Calculated properties

- FeGeOSe (Pca21, #29), 2D form, number of layers: 2: HSEsol (remark: not the ground state; doubtful: the cells may differ in a second way, such as a distortion that only some of them made, so their differences needn't come from the stated change) maximum spin magnetic moment on a single atom 3.547 μB
- In5Co2Nb4 (P2/m, #10): DFT (r2SCAN) nearest-neighbour spacing d(Co–Co) 2.54 Å, nearest-neighbour Nb–Co distance 2.54 Å, nearest-neighbour Co–In distance 2.83 Å, nearest-neighbour Nb–In distance 2.95 Å
- MnNiRuAl (F-43m): DFT (r2SCAN) mean atomic volume 12.7 Å³ per atom
- WAg2S4 (P-42m, #111): DFT (r2SCAN) ordinary refractive index 2.307, nc 2.073
- PdMgCsCl6 (C2, #5): r2SCAN+rVV10 volume magnetization μ0M 0.043 T
- VTeI (P21/m, #11): r2SCAN+rVV10 zz component of the I electric-field-gradient tensor in its principal axis system -11.3 ×10²¹ V/m², electric field gradient asymmetry η at the iodine nucleus 0.95, absolute value of eQV_zz/h at the iodine nucleus 188 MHz, highest nuclear quadrupole resonance frequency of iodine 50.2 MHz
- BiIn3ZnTe4 (P1, #1): DFT (r2SCAN) conduction-band effective mass 0.09 m0
- BaAu2Sb2 (P4/nmm): r2SCAN+rVV10 Ba 5d contribution to N(EF) in states per eV per Ba atom 0.26, Au 5d contribution to N(EF) in states per eV per Au atom 0.16, Sb 5s contribution to N(EF) in states per eV per Sb atom 0.038, Sb 5p contribution to N(EF) in states per eV per Sb atom 0.61
- amorphous Se-As-Ge (23 at.% As and 5 at.% Ge, balance Se): r2SCAN+rVV10 (remark: a learned potential made the glass) high-frequency relative permittivity (ε∞) 7.52, static relative permittivity 9.89
- In6P5N (C222): DFT (r2SCAN) theoretical bandgap energy 0.39 eV
- PuP4O12 (C2/m): r2SCAN+U nearest-neighbour P–O distance 1.48 Å, nearest-neighbour Pu–O distance 2.32 Å
- ScBa2GeO6 (Fm-3m, #225): DFT (r2SCAN) 4p orbital population per Ge atom (occupied states) 0.9, DOS-weighted average of E − EF over occupied Ge 4p states -3.99 eV, 2p orbital population per O atom (occupied states) 5.1, DOS-weighted average of E − EF over occupied O 2p states -1.78 eV